Computed values

* YScInN3 (Imm2): r2SCAN+rVV10 unit cell volume (12 atoms) 154.6 Å³
* Sc3Pd2Zn4 (C2/m): r2SCAN meta-GGA cell volume (18 atoms) 306.7 Å³
* rhombohedral ScCsS₂ (R3̄m): DFT-LDA unit-cell volume (hexagonal axes) 288.4 Å³, number of atoms in the cell 12, volume per atom 24.03 Å³
* tetragonal Sc₂InYTe₂ (P4mm): TM cell volume 153.8 Å³, number of atoms in the cell 6
* cubic CdCaNaSb (F4̄3m): r2SCAN meta-GGA conventional cell volume 436.1 Å³, number of formula units Z 4
* orthorhombic CrVGe₂O₈ (Imm2): MACE-MPA-0 (machine-learned potential) unit cell volume (Z = 2) 241.4 Å³
* tetragonal RhMn₂H₄Br (P4̄m2): r2SCAN+rVV10 unit cell volume 114.4 Å³, number of formula units Z 1, volume per atom 14.30 Å³
* tetragonal Ga₃PdCo₂ (P4/mmm): r2SCAN meta-GGA unit cell volume 75.78 Å³, number of atoms in the cell 6
* orthorhombic BiCaO₂Br (Cmmm): DFT (PBEsol) cell volume V 388.8 Å³, number of atoms in the cell 20
* V2Si4O13 (C2): r2SCAN+U cell volume (38 atoms) 560.1 Å³
* tetragonal TlCu₂Te₂ (I4/mmm): SevenNet-0 (machine-learned potential) unit-cell volume 250.5 Å³, number of atoms in the cell 10, volume per atom 25.05 Å³
* monoclinic Al₇CuMo₂Ta (Cm): DFT (PBEsol) unit cell volume 327.6 Å³, number of atoms in the cell 22
* A15 V3Au (Pm-3n): HSE06 hybrid DFT conventional cell volume 112.3 Å³, number of atoms in the cell 8, volume per atom 14.03 Å³
* hexagonal In₂SrAs₂ (P6₃/mmc): AM05 unit cell volume (10 atoms) 280.3 Å³
* monoclinic ordered Rb₀.₄K₀.₆Cl (C2/m): DFT (PBEsol) unit cell volume 545.0 Å³, number of atoms in the cell 20
* triclinic ordered Sr₀.₂₅Ca₁.₇₅Ni (P1): MACE-MPA-0 (machine-learned potential) unit cell volume 358.6 Å³, number of atoms in the cell 12
* rutile FeF₂: OFR2 volume of the conventional unit cell (6 atoms) 71.10 Å³, volume per atom 11.85 Å³
* orthorhombic MoNb (Cmmm): DFT (PBEsol) volume of the conventional unit cell 65.10 Å³, number of formula units Z 2
* Ba4MnO5 (Pmmn): r2SCAN+U conventional cell volume 385.2 Å³, number of atoms in the cell 20
* Fe2MoO4 (I41/a): r2SCAN+U unit-cell volume (Z = 4) 325.4 Å³
* monoclinic GaTe (C2/m): AM05 (remark: it relaxed far from the starting structure) conventional cell volume 1027 Å³, number of atoms in the cell 24
* tetragonal AlFe₃V₂ (P4/mmm): optPBE-vdW cell volume V (6 atoms) 70.84 Å³
* Mn3Si (Pm-3m): r2SCAN+rVV10 unit cell volume 47.50 Å³, number of formula units Z 1
* orthorhombic Ni₄Pt₂CoFe (C222): HISS unit cell volume 210.2 Å³, number of atoms in the cell 16
* cubic CrNaCs₂F₆ (Fm3̄m): TPSS volume of the conventional unit cell (40 atoms) 676.3 Å³, volume per atom 16.91 Å³
* hexagonal Cu₃Ni₂Y (P6/mmm): r2SCAN meta-GGA cell volume (6 atoms) 83.28 Å³
* CaY3Pt4Cd2 (C2): HSE06 hybrid DFT volume of the unit cell (20 atoms) 438.7 Å³
* rhombohedral YPm₃Na₄S₈ (R3̄m): r2SCAN meta-GGA unit cell volume (hexagonal axes) 1139 Å³, number of formula units Z 3
* rhombohedral CrPdO₂ (R3̄m): r2SCAN meta-GGA unit cell volume (hexagonal axes, Z = 3) 133.9 Å³
* orthorhombic ZnIr₃Ca₃ (Cmcm): r2SCAN meta-GGA cell volume (28 atoms) 600.0 Å³
* monoclinic Bi₃SbTe₆ (Cm): PET-MAD-S 1.6+D3(BJ) (machine-learned potential) unit cell volume (20 atoms) 689.8 Å³, volume per atom 34.49 Å³
* orthorhombic Al₅PAs₄ (Imm2): GFN1-xTB (tight binding) unit cell volume 431.5 Å³, number of formula units Z 2